Computed values

We ran r2SCAN meta-GGA on V₂MnRu in Fm3̄m, no. 225 and found that its μ_V is -1.49 μ_B, its μ_Mn is 2.89 μ_B and its μ_Ru is 0.60 μ_B. When Mg₁₅Co in P6̄m2, no. 187 is calculated with r2SCAN meta-GGA, the μ_Co is 1.89 μ_B. When Li2UCl6 in P-31m is calculated with r2SCAN+U, the μ_U is 1.89 μ_B. We ran r2SCAN meta-GGA on MnCo3Al4 in P4/mmm and found that its μ_Mn is 2.78 μ_B. When Cs₄LaU₃Se₈ in R3̄m, no. 166 is calculated with r2SCAN+rVV10, the μ_La is 0.04 μ_B. When CeGdSe₃ in Pnma, no. 62 is calculated with r2SCAN+rVV10, the μ_Ce is 0.99 μ_B. When CrSnF₄ in C2/c, no. 15 is calculated with r2SCAN+U, the μ_Cr is 3.13 μ_B. When Cs₅PaO₆ in C2/m, no. 12 is calculated with r2SCAN+rVV10, the μ_Pa is 0.16 μ_B.